DFT results

* W3Ru in Pm-3n: DFT-PBEsol unit-cell volume (Z = 2) 122.3 Å³